DFT results

## La4Rh2Pd [I-42d, No. 122]
r2SCAN results
principal component of the electric field gradient at the palladium site: -11.9 ×10²¹ V/m²
Pd-site field-gradient asymmetry parameter: 0.00
unsigned quadrupole coupling constant (QCC) of Pd: 191 MHz
highest-frequency Pd NQR line: 57.2 MHz

## Mg6InGa6 [Immm]
r2SCAN results
principal component of the electric field gradient at the indium site: 7.63 ×10²¹ V/m²
In-site field-gradient asymmetry parameter: 0.08
unsigned quadrupole coupling constant (QCC) of In: 142 MHz
highest-frequency In NQR line: 23.7 MHz

## Pt5In2S6 [P21/c, No. 14]
r2SCAN results
principal component of the electric field gradient at the indium site: 4.52 ×10²¹ V/m²
In-site field-gradient asymmetry parameter: 0.69
unsigned quadrupole coupling constant (QCC) of In: 84.4 MHz
highest-frequency In NQR line: 13.5 MHz

## NaLiUI6 [P-31c]
r²SCAN+U results
principal component of the electric field gradient at the sodium site: -0.061 ×10²¹ V/m²
Na-site field-gradient asymmetry parameter: 0.00
unsigned quadrupole coupling constant (QCC) of Na: 0.152 MHz
highest-frequency Na NQR line: 0.076 MHz
principal component of the electric field gradient at the lithium site: -0.006 ×10²¹ V/m²
Li-site field-gradient asymmetry parameter: 0.00

## KTlBr2 [P4/mmm, No. 123]
r²SCAN+rVV10 results
principal component of the electric field gradient at the potassium site: 0.024 ×10²¹ V/m²
K-site field-gradient asymmetry parameter: 0.00
unsigned quadrupole coupling constant (QCC) of K: 0.035 MHz
highest-frequency K NQR line: 0.017 MHz
principal component of the electric field gradient at the thallium site: -0.53 ×10²¹ V/m²
Tl-site field-gradient asymmetry parameter: 0.00

## Tl2CeGeS4 [P2/m, No. 10]
r²SCAN+rVV10 results
principal component of the electric field gradient at the germanium site: 1.23 ×10²¹ V/m²
Ge-site field-gradient asymmetry parameter: 0.04
unsigned quadrupole coupling constant (QCC) of Ge: 5.83 MHz
highest-frequency Ge NQR line: 0.971 MHz

## 2H-LiNbSe2
r2SCAN results
principal component of the electric field gradient at the lithium site: -0.046 ×10²¹ V/m²
Li-site field-gradient asymmetry parameter: 0.00
unsigned quadrupole coupling constant (QCC) of Li: 0.045 MHz
highest-frequency Li NQR line: 0.022 MHz
principal component of the electric field gradient at the niobium site: -3.33 ×10²¹ V/m²
Nb-site field-gradient asymmetry parameter: 0.00

## Ba2TiO3(TeO3) [R3, No. 146]
r2SCAN results
principal component of the electric field gradient at the titanium site: 3.59 ×10²¹ V/m²
Ti-site field-gradient asymmetry parameter: 0.00
unsigned quadrupole coupling constant (QCC) of Ti: 21.4 MHz
highest-frequency Ti NQR line: 4.59 MHz
principal component of the electric field gradient at the tellurium site: -26.1 ×10²¹ V/m²
Te-site field-gradient asymmetry parameter: 0.00

## Y3Mg3IrCuAl [P-6, No. 174]
r2SCAN results
principal component of the electric field gradient at the yttrium site: 5.06 ×10²¹ V/m²
Y-site field-gradient asymmetry parameter: 0.46
principal component of the electric field gradient at the magnesium site: 0.31 ×10²¹ V/m²
Mg-site field-gradient asymmetry parameter: 0.18
unsigned quadrupole coupling constant (QCC) of Mg: 1.51 MHz
highest-frequency Mg NQR line: 0.451 MHz

## Cs2RbTl3Cl6 [C2/m, No. 12]
r²SCAN+rVV10 results
principal component of the electric field gradient at the cesium site: -2.21 ×10²¹ V/m²
Cs-site field-gradient asymmetry parameter: 0.39
unsigned quadrupole coupling constant (QCC) of Cs: 0.183 MHz
highest-frequency Cs NQR line: 0.039 MHz
principal component of the electric field gradient at the rubidium site: -2.18 ×10²¹ V/m²
Rb-site field-gradient asymmetry parameter: 0.46

## LiPbSb [P4/nmm, No. 129]
r²SCAN+rVV10 results
principal component of the electric field gradient at the lithium site: -0.006 ×10²¹ V/m²
Li-site field-gradient asymmetry parameter: 0.00
unsigned quadrupole coupling constant (QCC) of Li: 0.0061 MHz
highest-frequency Li NQR line: 0.0031 MHz
principal component of the electric field gradient at the lead site: -15.4 ×10²¹ V/m²
Pb-site field-gradient asymmetry parameter: 0.00

## La3BS6 [Cmc21, No. 36]
r2SCAN results
principal component of the electric field gradient at the boron site: -0.138 ×10²¹ V/m²
B-site field-gradient asymmetry parameter: 0.45
unsigned quadrupole coupling constant (QCC) of B: 0.135 MHz
highest-frequency B NQR line: 0.070 MHz

## LaSCl [P4/nmm]
r²SCAN+rVV10 results
principal component of the electric field gradient at the lanthanum site: 3.39 ×10²¹ V/m²
La-site field-gradient asymmetry parameter: 0.00
unsigned quadrupole coupling constant (QCC) of La: 16.9 MHz
highest-frequency La NQR line: 3.62 MHz
principal component of the electric field gradient at the sulfur site: -0.33 ×10²¹ V/m²
S-site field-gradient asymmetry parameter: 0.00

## Mo2Rh6Pt [C2/m, No. 12]
r2SCAN results
principal component of the electric field gradient at the molybdenum site: -0.86 ×10²¹ V/m²
Mo-site field-gradient asymmetry parameter: 0.60
unsigned quadrupole coupling constant (QCC) of Mo: 0.460 MHz
highest-frequency Mo NQR line: 0.130 MHz

## PrPd2Si2 [I4/mmm, No. 139]
r2SCAN results
principal component of the electric field gradient at the palladium site: 1.34 ×10²¹ V/m²
Pd-site field-gradient asymmetry parameter: 0.00
unsigned quadrupole coupling constant (QCC) of Pd: 21.3 MHz
highest-frequency Pd NQR line: 6.40 MHz
principal component of the electric field gradient at the silicon site: 1.47 ×10²¹ V/m²
Si-site field-gradient asymmetry parameter: 0.00

## TlLaCdSe3 [Cmcm, No. 63]
r²SCAN+rVV10 results
principal component of the electric field gradient at the cadmium site: -7.53 ×10²¹ V/m²
Cd-site field-gradient asymmetry parameter: 0.04

## Np(BH4)4 [P42/nmc, No. 137]
r²SCAN+rVV10 results
principal component of the electric field gradient at the boron site: -1.58 ×10²¹ V/m²
B-site field-gradient asymmetry parameter: 0.06
unsigned quadrupole coupling constant (QCC) of B: 1.55 MHz
highest-frequency B NQR line: 0.775 MHz

## Y2ZnGa3 [Fmmm, No. 69]
r2SCAN results
principal component of the electric field gradient at the zinc site: 5.50 ×10²¹ V/m²
Zn-site field-gradient asymmetry parameter: 0.03
unsigned quadrupole coupling constant (QCC) of Zn: 16.2 MHz
highest-frequency Zn NQR line: 4.86 MHz

## Rb4RhO4 [I4/m, No. 87]
r2SCAN results
principal component of the electric field gradient at the oxygen site: -7.61 ×10²¹ V/m²
O-site field-gradient asymmetry parameter: 0.15
unsigned quadrupole coupling constant (QCC) of O: 4.71 MHz
highest-frequency O NQR line: 1.41 MHz

## TlBi(SO4)2 [R-3, No. 148]
r2SCAN results
principal component of the electric field gradient at the sulfur site: -3.03 ×10²¹ V/m²
S-site field-gradient asymmetry parameter: 0.00
unsigned quadrupole coupling constant (QCC) of S: 5.09 MHz
highest-frequency S NQR line: 2.54 MHz

## Pb3RuO7 [Cmmm, No. 65]
r2SCAN results
principal component of the electric field gradient at the ruthenium site: -5.98 ×10²¹ V/m²
Ru-site field-gradient asymmetry parameter: 0.14
unsigned quadrupole coupling constant (QCC) of Ru: 66.5 MHz
highest-frequency Ru NQR line: 19.9 MHz

## MnSn2Se3 [Pnma, No. 62]
r²SCAN+rVV10 results
principal component of the electric field gradient at the manganese site: 1.09 ×10²¹ V/m²
Mn-site field-gradient asymmetry parameter: 0.81
unsigned quadrupole coupling constant (QCC) of Mn: 8.66 MHz
highest-frequency Mn NQR line: 2.36 MHz

## Cs3Mn2Br8 [R-3m]
r²SCAN+U+rVV10 results
principal component of the electric field gradient at the manganese site: -2.69 ×10²¹ V/m²
Mn-site field-gradient asymmetry parameter: 0.00
unsigned quadrupole coupling constant (QCC) of Mn: 21.5 MHz
highest-frequency Mn NQR line: 6.44 MHz

## Zr6TaZn5 [Immm, No. 71]
r2SCAN results
principal component of the electric field gradient at the tantalum site: 3.57 ×10²¹ V/m²
Ta-site field-gradient asymmetry parameter: 0.49
unsigned quadrupole coupling constant (QCC) of Ta: 273 MHz
highest-frequency Ta NQR line: 57.1 MHz

## La3Ni2Pt2Ge4 [Immm, No. 71]
r2SCAN results
principal component of the electric field gradient at the nickel site: -0.35 ×10²¹ V/m²
Ni-site field-gradient asymmetry parameter: 0.84
unsigned quadrupole coupling constant (QCC) of Ni: 1.36 MHz
highest-frequency Ni NQR line: 0.756 MHz

## MgTi4InC2 [P-6m2, No. 187]
r2SCAN results
principal component of the electric field gradient at the magnesium site: -2.24 ×10²¹ V/m²
Mg-site field-gradient asymmetry parameter: 0.00
unsigned quadrupole coupling constant (QCC) of Mg: 10.8 MHz
highest-frequency Mg NQR line: 3.23 MHz
principal component of the electric field gradient at the indium site: -23.9 ×10²¹ V/m²
In-site field-gradient asymmetry parameter: 0.00

## BaAtF [P4/nmm, No. 129]
r²SCAN+rVV10 results
principal component of the electric field gradient at the barium site: 7.79 ×10²¹ V/m²
Ba-site field-gradient asymmetry parameter: 0.00
unsigned quadrupole coupling constant (QCC) of Ba: 44.4 MHz
highest-frequency Ba NQR line: 22.2 MHz
principal component of the electric field gradient at the astatine site: 0.049 ×10²¹ V/m²
At-site field-gradient asymmetry parameter: 0.00

## Ni8GaAs2 [Immm]
r2SCAN results
principal component of the electric field gradient at the gallium site: -1.29 ×10²¹ V/m²
Ga-site field-gradient asymmetry parameter: 0.25
unsigned quadrupole coupling constant (QCC) of Ga: 5.34 MHz
highest-frequency Ga NQR line: 2.70 MHz
principal component of the electric field gradient at the arsenic site: -1.80 ×10²¹ V/m²
As-site field-gradient asymmetry parameter: 0.62

## BaSnSi3O9 [P-6c2, No. 188]
r2SCAN results
principal component of the electric field gradient at the barium site: 15.7 ×10²¹ V/m²
Ba-site field-gradient asymmetry parameter: 0.00
unsigned quadrupole coupling constant (QCC) of Ba: 89.5 MHz
highest-frequency Ba NQR line: 44.8 MHz
principal component of the electric field gradient at the tin site: -0.79 ×10²¹ V/m²
Sn-site field-gradient asymmetry parameter: 0.00

## CuP2Se6 [C2/c, No. 15]
r²SCAN+rVV10 results
principal component of the electric field gradient at the copper site: 2.74 ×10²¹ V/m²
Cu-site field-gradient asymmetry parameter: 0.85
unsigned quadrupole coupling constant (QCC) of Cu: 14.6 MHz
highest-frequency Cu NQR line: 8.10 MHz
principal component of the electric field gradient at the phosphorus site: -2.52 ×10²¹ V/m²
P-site field-gradient asymmetry parameter: 0.71

## Hf4RhAl [I422, No. 97]
r2SCAN results
principal component of the electric field gradient at the hafnium site: 14.9 ×10²¹ V/m²
Hf-site field-gradient asymmetry parameter: 0.77
unsigned quadrupole coupling constant (QCC) of Hf: 1218 MHz
highest-frequency Hf NQR line: 245 MHz
principal component of the electric field gradient at the rhodium site: -3.91 ×10²¹ V/m²
Rh-site field-gradient asymmetry parameter: 0.00

## Sr2Pt2Au [Immm, No. 71]
r2SCAN results
principal component of the electric field gradient at the strontium site: -5.36 ×10²¹ V/m²
Sr-site field-gradient asymmetry parameter: 0.81
unsigned quadrupole coupling constant (QCC) of Sr: 39.5 MHz
highest-frequency Sr NQR line: 6.22 MHz